DFT results

| Crystal | Symmetry | Functional | Orientationally averaged ρλ figure of merit [10⁻¹⁶ Ω m²] | in-plane ρλ product [10⁻¹⁶ Ω m²] | (ρλ)_c [10⁻¹⁶ Ω m²] | VRH Poisson's ratio | vL (polycrystal) [km s⁻¹] | Transverse sound velocity vt of the polycrystalline aggregate [km s⁻¹] |
|---|---|---|---|---|---|---|---|---|
| TiMoN | P3m1 | PBEsol | 11.33 | 11.70 | 10.66 | 0.270 | 7.630 | 4.283 |